First-principles data

When CsSrI3 (space group Pm-3m) is calculated with r2SCAN+rVV10, the total magnetic moment per formula unit is 0.00 μB.
When monoclinic KMn₃O₆ (space group No. 8) is calculated with r2SCAN+U, the total magnetic moment per formula unit is 0.00 μB.